r²SCAN gives MgNi6In5 (space group Immm) a Ni 3d contribution to N(E_F) in states per eV per Ni atom of 0.55, an In 5s contribution to N(E_F) in states per eV per In atom of 0.051 and an In 5p contribution to N(E_F) in states per eV per In atom of 0.27.
r²SCAN predicts that CaPt2ZnSi2 (space group P-3m1, no. 164) has a Ca 3d contribution to N(E_F) in states per eV per Ca atom of 0.23, a Pt 5d contribution to N(E_F) in states per eV per Pt atom of 0.19, a Zn 3d contribution to N(E_F) in states per eV per Zn atom of 0.016 and a Si 3p contribution to N(E_F) in states per eV per Si atom of 0.36.
r²SCAN+U predicts that CuNiF5 (space group P-1, no. 2) has a Cu 3d contribution to N(E_F) in states per eV per Cu atom of 0.064, a Ni 3d contribution to N(E_F) in states per eV per Ni atom of 0.40 and a F 2p contribution to N(E_F) in states per eV per F atom of 0.12.
r²SCAN predicts that PdZnAl4 (space group I4_1/amd, no. 141) has a Pd 4d contribution to N(E_F) in states per eV per Pd atom of 0.093, a Zn 3d contribution to N(E_F) in states per eV per Zn atom of 0.012 and an Al 3p contribution to N(E_F) in states per eV per Al atom of 0.32.
r²SCAN gives CePaCo2P2 (space group P-3m1, no. 164) a Ce 5d contribution to N(E_F) in states per eV per Ce atom of 0.23, a Ce 4f contribution to N(E_F) in states per eV per Ce atom of 0.92, a Pa 6d contribution to N(E_F) in states per eV per Pa atom of 0.31, a Pa 5f contribution to N(E_F) in states per eV per Pa atom of 0.45, a Co 3d contribution to N(E_F) in states per eV per Co atom of 0.23 and a P 3p contribution to N(E_F) in states per eV per P atom of 0.069.
r²SCAN predicts that Ca3Ge3Si (space group C2/m, no. 12) has a Ca 3d contribution to N(E_F) in states per eV per Ca atom of 0.37, a Ge 4s contribution to N(E_F) in states per eV per Ge atom of 0.024, a Ge 4p contribution to N(E_F) in states per eV per Ge atom of 0.32 and a Si 3p contribution to N(E_F) in states per eV per Si atom of 0.14.
r²SCAN+rVV10 gives Y8GeAs3Te3 (space group R-3m, no. 166) a Te 5p contribution to N(E_F) in states per eV per Te atom of 0.074.
r²SCAN gives GdScSi (space group I4/mmm) a Gd 5d contribution to N(E_F) in states per eV per Gd atom of 0.43, a Gd 4f contribution to N(E_F) in states per eV per Gd atom of 0.005, a Sc 3d contribution to N(E_F) in states per eV per Sc atom of 0.71 and a Si 3p contribution to N(E_F) in states per eV per Si atom of 0.094.
r²SCAN predicts that MgZn6Al2 (space group Immm, no. 71) has a Zn 3d contribution to N(E_F) in states per eV per Zn atom of 0.009 and an Al 3p contribution to N(E_F) in states per eV per Al atom of 0.23.
r²SCAN gives La4Ga3 (space group R-3, no. 148) a La 5d contribution to N(E_F) in states per eV per La atom of 0.92, a La 4f contribution to N(E_F) in states per eV per La atom of 0.14, a Ga 4s contribution to N(E_F) in states per eV per Ga atom of 0.031 and a Ga 4p contribution to N(E_F) in states per eV per Ga atom of 0.72.
r²SCAN gives ScNbRuRh (space group F-43m, no. 216) a Sc 3d contribution to N(E_F) in states per eV per Sc atom of 0.32, a Nb 4d contribution to N(E_F) in states per eV per Nb atom of 1.06, a Ru 4d contribution to N(E_F) in states per eV per Ru atom of 0.57 and a Rh 4d contribution to N(E_F) in states per eV per Rh atom of 0.93.
r²SCAN predicts that CaNi2Ge (space group P6_3/mmc, no. 194) has a Ca 3d contribution to N(E_F) in states per eV per Ca atom of 0.24, a Ni 3d contribution to N(E_F) in states per eV per Ni atom of 0.57, a Ge 4s contribution to N(E_F) in states per eV per Ge atom of 0.023 and a Ge 4p contribution to N(E_F) in states per eV per Ge atom of 0.40.
r²SCAN predicts that CrAu6Zn2 (space group P-1) has a Cr 3d contribution to N(E_F) in states per eV per Cr atom of 0.46, an Au 5d contribution to N(E_F) in states per eV per Au atom of 0.070 and a Zn 3d contribution to N(E_F) in states per eV per Zn atom of 0.005.
r²SCAN+rVV10 predicts that Tl3Mn2HfSe6 (space group C2/m, no. 12) has a Tl 6s contribution to N(E_F) in states per eV per Tl atom of 0.095, a Tl 6p contribution to N(E_F) in states per eV per Tl atom of 0.058, a Mn 3d contribution to N(E_F) in states per eV per Mn atom of 0.34, a Hf 5d contribution to N(E_F) in states per eV per Hf atom of 0.15 and a Se 4p contribution to N(E_F) in states per eV per Se atom of 0.41.
r²SCAN gives Fe3Rh4Si (space group I4/mmm, no. 139) a Fe 3d contribution to N(E_F) in states per eV per Fe atom of 0.64, a Rh 4d contribution to N(E_F) in states per eV per Rh atom of 0.33 and a Si 3p contribution to N(E_F) in states per eV per Si atom of 0.15.
r²SCAN gives Sr3Ir2Sn2 (space group Pbcm, no. 57) a Sr 4d contribution to N(E_F) in states per eV per Sr atom of 0.21, an Ir 5d contribution to N(E_F) in states per eV per Ir atom of 0.43, a Sn 5s contribution to N(E_F) in states per eV per Sn atom of 0.012 and a Sn 5p contribution to N(E_F) in states per eV per Sn atom of 0.45.